* MgZnGa (001) surface [#12], 14.8 Å film: PBEsol surface energy 0.8 J/m²
* clinohedrite (CaZnSiO₄·H₂O): r2SCAN density 3.35 g/cm³, energy above competing phases -11 meV/atom, cohesive energy 5.00 eV/atom; vs expt.: density = 3.33 g/cm³ (clinohedrite)
* cubic Mo(110) on monoclinic Ca₃WO₆(010): r2SCAN+rVV10 shortest distance across 2.12 Å, interface dipole 1.46 eV
* Li₃PSe₃S [#8]: rSCAN (remark: doubtful: it includes the strain energy of another functional's geometry) formation energy -0.9 eV per atom
* CsSH (101) surface [#87], top layer H, then CsS₂H, from the bulk band edges: HSE06 surface electron affinity 0.6 eV
* SrCa3Ag4 [P4/mmm]: r2SCAN volume 26 Å³ per atom
* NiSe₂ bilayer: r2SCAN+rVV10 (remark: this method failed a lab check: work of separation) work of separation 0.431 J/m²
* RhZn₁₅ [#187]: r2SCAN plasma frequency 6.16 eV, rms Fermi velocity 9.83 ×10⁵ m/s, resistivity times mean free path 13.6 ×10⁻¹⁶ Ω m², lowest plasma frequency 6.15 eV, highest plasma frequency 6.19 eV, resistivity times mean free path along best axis 12.9 ×10⁻¹⁶ Ω m²
* C₁₈H₁₂BeN₂O₂S₂ [#41]: r2SCAN+rVV10 field gradient Vzz (N) -5.38 ×10²¹ V/m², field gradient's asymmetry (N) 0.59, quadrupole coupling size (N) 2.66 MHz, highest NQR line (N) 2.39 MHz, field gradient Vzz (Be) -0.28 ×10²¹ V/m², field gradient's asymmetry (Be) 0.13
* Sc₅ZrCu₄ [#99]: r2SCAN bulk modulus 87 GPa
* Ba2Ag3P [Pmm2]: PBEsol lowest optical phonon at the zone centre (negative if imaginary) 56.40 cm⁻¹, electron-phonon coupling constant λ 0.290, electrons' mean free path at 300 K 7.901 nm
* Ca₂Ir₄GaGe₃ [#115]: r2SCAN quadrupole coupling size (Ga) 9.50 MHz, highest NQR line (Ga) 4.75 MHz
* VMo₂O₅ [#2]: r2SCAN+U magnetic moment 0.0 μB per atom
* Ba₂Mn₂TiSi₂O₉(PO₄) [#2]: r2SCAN+U shifted to the HSE06 gap refractive index at long wavelengths 1.90, electronic permittivity 3.61, refractive index at 589 nm 1.78, birefringence at long wavelengths 0.146, birefringence at 589 nm 0.869, onset of direct absorption at 1 per μm 1.64 eV
* Ca₃Ga₆BiSb₂ [#12]: PBEsol volume 23 Å³ per atom
* tetragonal TmAgTe₂, electrons in the conduction band: HSE06 highest power factor over relaxation time (with a coefficient of at least 100 microvolt per K, 300 K) 9.5 ×10¹⁰ W/(m K² s), highest power factor over relaxation time (with a coefficient of at least 100 microvolt per K, 600 K) 30 ×10¹⁰ W/(m K² s)